HSE06 hybrid DFT predicts that H as an interstitial at the interface of SiO2 on Si(111), graded model (1.95×10¹⁴ per cm²) (remark: another sort of site lies lower; an idealized interface; this method failed its lab check) has a solute segregation energy ΔE_seg referenced to a bulk-like site in Si of -0.16 eV. r2SCAN meta-GGA predicts that P_Si substitutional defect at the Ti3SiC2(0001)//4H-SiC(0001) interface (0.76 x 10^14 cm^-2) (remark: the reference site may not be converged; an idealized interface; this method failed its lab check on Si and Ge) has an interface segregation energy relative to bulk 4H-SiC of -1.42 eV and a ΔE_seg (Ti3SiC2 bulk → interface) of 1.30 eV. r2SCAN meta-GGA gives Sn in place of Si at the interface of C49-TiSi2(131) on Si(111) (0.65×10¹⁴ per cm²) (remark: a nearly equal site gives another shift; an idealized interface; this method failed its lab check) a solute segregation energy ΔE_seg referenced to a bulk-like site in Si of -0.35 eV, an interface segregation energy relative to bulk C49-TiSi2 of -1.06 eV and a Δφ_Bn, doped minus clean interface of -0.09 eV. HSE06 hybrid DFT predicts that aluminum contact on germanium, Al(001)/Ge(001), with boron replacing germanium at the interface (1.55 x 10^14 cm^-2) (remark: the reference site may not be converged; an idealized interface; the same calculation in r2SCAN failed its lab check) has a solute segregation energy ΔE_seg referenced to a bulk-like site in Ge of -0.44 eV. HSE06 hybrid DFT gives H as an interstitial at the interface of GaAs on Ge(001) (1.55×10¹⁴ per cm²) (remark: another sort of site lies lower) a solute segregation energy ΔE_seg referenced to a bulk-like site in Ge of -0.13 eV, a ΔE_seg (GaAs bulk → interface) of -0.45 eV and a solute partitioning energy from germanium into GaAs of 0.33 eV. r2SCAN meta-GGA gives interfacial F interstitial, NiSi0.5Ge0.5(010) on Si0.5Ge0.5(001) (1.62 x 10^14 cm^-2) (remark: another sort of site lies lower; a nearly equal site gives another shift; a lone dopant may differ; an idealized interface; this method failed its lab check) a ΔE_seg (Si0.5Ge0.5 bulk → interface) of -1.15 eV, a ΔE_seg (NiSi0.5Ge0.5 bulk → interface) of -2.14 eV and a ΔE for solute transfer (bulk Si0.5Ge0.5 → bulk NiSi0.5Ge0.5) of 0.99 eV. r2SCAN meta-GGA predicts that sulfur replacing silicon at the interface between Er3Si5(0001) and Si(111) (1.3 x 10^14 cm^-2) (remark: a lone dopant may differ; an idealized interface; this method failed its lab check) has a solute segregation energy ΔE_seg referenced to a bulk-like site in Si of -2.08 eV, a ΔE_seg (Er3Si5 bulk → interface) of 0.69 eV, a solute partitioning energy from silicon into Er3Si5 of -2.77 eV and a Δφ_Bn, doped minus clean interface of -0.02 eV. HSE06 hybrid DFT gives carbon substituted for nitrogen at the interface of Al0.25Ga0.75N grown on GaN(0001) (2.85 x 10^14 cm^-2) a ΔE_seg (GaN bulk → interface) of -0.01 eV, a ΔE_seg (Al0.25Ga0.75N bulk → interface) of -0.32 eV and a ΔE for solute transfer (bulk GaN → bulk Al0.25Ga0.75N) of 0.32 eV.